r²SCAN predicts that rhombohedral Rh2IrPd in R-3m has a principal EFG component Vzz at the Rh site of 0.46 ×10²¹ V/m², an electric field gradient asymmetry η at the rhodium nucleus of 0.00, a principal EFG component Vzz at the Pd site of 3.18 ×10²¹ V/m², an electric field gradient asymmetry η at the palladium nucleus of 0.00, a size of the Pd NMR quadrupolar coupling CQ of 50.8 MHz and a highest nuclear quadrupole resonance frequency of palladium of 15.2 MHz. r²SCAN gives Mn2Pd5Si in Pbam a principal EFG component Vzz at the Mn site of 0.86 ×10²¹ V/m², an electric field gradient asymmetry η at the manganese nucleus of 0.45, a size of the Mn NMR quadrupolar coupling CQ of 6.86 MHz, a highest nuclear quadrupole resonance frequency of manganese of 1.98 MHz, a principal EFG component Vzz at the Si site of 2.34 ×10²¹ V/m² and an electric field gradient asymmetry η at the silicon nucleus of 0.19. r²SCAN gives monoclinic AgAu3Ga in P2_1/m a principal EFG component Vzz at the Ag site of -2.48 ×10²¹ V/m², a principal EFG component Vzz at the Ga site of -3.46 ×10²¹ V/m², an electric field gradient asymmetry η at the gallium nucleus of 0.87, a size of the Ga NMR quadrupolar coupling CQ of 14.3 MHz and a highest nuclear quadrupole resonance frequency of gallium of 7.99 MHz. r2SCAN+U gives hexagonal Ca5Cr3O12Cl in P6_3 a principal EFG component Vzz at the Cr site of 8.12 ×10²¹ V/m², an electric field gradient asymmetry η at the chromium nucleus of 0.47, a size of the Cr NMR quadrupolar coupling CQ of 29.4 MHz, a highest nuclear quadrupole resonance frequency of chromium of 15.2 MHz, a principal EFG component Vzz at the Cl site of -4.54 ×10²¹ V/m² and an electric field gradient asymmetry η at the chlorine nucleus of 0.00. r²SCAN gives Ag3Sc3TiSe8 in R-3m a principal EFG component Vzz at the Ag site of -2.06 ×10²¹ V/m², an electric field gradient asymmetry η at the silver nucleus of 0.34, a principal EFG component Vzz at the Sc site of 0.156 ×10²¹ V/m², an electric field gradient asymmetry η at the scandium nucleus of 0.69, a size of the Sc NMR quadrupolar coupling CQ of 0.832 MHz and a highest nuclear quadrupole resonance frequency of scandium of 0.169 MHz. r2SCAN+rVV10 gives KMo3S3 in P63/m a principal EFG component Vzz at the K site of 0.52 ×10²¹ V/m², an electric field gradient asymmetry η at the potassium nucleus of 0.00, a size of the K NMR quadrupolar coupling CQ of 0.759 MHz, a highest nuclear quadrupole resonance frequency of potassium of 0.380 MHz, a principal EFG component Vzz at the Mo site of 6.76 ×10²¹ V/m² and an electric field gradient asymmetry η at the molybdenum nucleus of 0.85. r²SCAN gives tetragonal Mg2AgAu in P4/mmm a principal EFG component Vzz at the Mg site of -0.02 ×10²¹ V/m², a principal EFG component Vzz at the Ag site of -0.39 ×10²¹ V/m² and an electric field gradient asymmetry η at the silver nucleus of 0.00. r²SCAN gives monoclinic HfTi4Mn in C2/m a principal EFG component Vzz at the Hf site of 15.1 ×10²¹ V/m², an electric field gradient asymmetry η at the hafnium nucleus of 0.63, a size of the Hf NMR quadrupolar coupling CQ of 1231 MHz, a highest nuclear quadrupole resonance frequency of hafnium of 253 MHz, a principal EFG component Vzz at the Mn site of 2.81 ×10²¹ V/m² and an electric field gradient asymmetry η at the manganese nucleus of 0.60. r2SCAN+rVV10 gives C2H4NaO6P in P2/c a principal EFG component Vzz at the P site of 4.58 ×10²¹ V/m² and an electric field gradient asymmetry η at the phosphorus nucleus of 0.99. r²SCAN gives NiRu2Al3 in Cmmm a principal EFG component Vzz at the Ni site of 1.78 ×10²¹ V/m², an electric field gradient asymmetry η at the nickel nucleus of 0.57, a size of the Ni NMR quadrupolar coupling CQ of 6.98 MHz, a highest nuclear quadrupole resonance frequency of nickel of 3.67 MHz, a principal EFG component Vzz at the Ru site of -1.71 ×10²¹ V/m² and an electric field gradient asymmetry η at the ruthenium nucleus of 0.13. r2SCAN+rVV10 gives monoclinic Ag2CdSiSe3S in Cm a principal EFG component Vzz at the S site of 10.0 ×10²¹ V/m², an electric field gradient asymmetry η at the sulfur nucleus of 0.43, a size of the S NMR quadrupolar coupling CQ of 16.8 MHz and a highest nuclear quadrupole resonance frequency of sulfur of 8.67 MHz. r²SCAN predicts that Ca3ZnO4 in Pmn21 has a principal EFG component Vzz at the Zn site of 2.84 ×10²¹ V/m², an electric field gradient asymmetry η at the zinc nucleus of 0.34, a size of the Zn NMR quadrupolar coupling CQ of 8.38 MHz and a highest nuclear quadrupole resonance frequency of zinc of 2.46 MHz. r2SCAN+rVV10 predicts that monoclinic K2TlSnBr6 in P2_1/c has a principal EFG component Vzz at the Sn site of 1.42 ×10²¹ V/m² and an electric field gradient asymmetry η at the tin nucleus of 0.38. r²SCAN gives W6MoCr in P4/mmm a principal EFG component Vzz at the Mo site of 0.39 ×10²¹ V/m², an electric field gradient asymmetry η at the molybdenum nucleus of 0.00, a size of the Mo NMR quadrupolar coupling CQ of 0.207 MHz, a highest nuclear quadrupole resonance frequency of molybdenum of 0.062 MHz, a principal EFG component Vzz at the Cr site of -0.20 ×10²¹ V/m² and an electric field gradient asymmetry η at the chromium nucleus of 0.00. r²SCAN gives hexagonal CrNi5 in P-62m a principal EFG component Vzz at the Cr site of -2.52 ×10²¹ V/m², an electric field gradient asymmetry η at the chromium nucleus of 0.00, a size of the Cr NMR quadrupolar coupling CQ of 9.15 MHz and a highest nuclear quadrupole resonance frequency of chromium of 4.58 MHz. r²SCAN gives trigonal CuInS2 (copper indium disulfide) in P3m1 a principal EFG component Vzz at the Cu site of 6.26 ×10²¹ V/m², an electric field gradient asymmetry η at the copper nucleus of 0.00, a size of the Cu NMR quadrupolar coupling CQ of 33.3 MHz, a highest nuclear quadrupole resonance frequency of copper of 16.6 MHz, a principal EFG component Vzz at the In site of -12.0 ×10²¹ V/m² and an electric field gradient asymmetry η at the indium nucleus of 0.00.